formula  symmetry  method  result
Rb4Mn3F12  #65  r²SCAN+U  volumetric mass density 4.07 g/cm3; energy relative to competing phases -12 meV/atom
Ac2MgTiO6  C2/m  r²SCAN  volumetric mass density 8.14 g/cm3; energy relative to competing phases -59 meV/atom; E_coh 6.61 eV atom⁻¹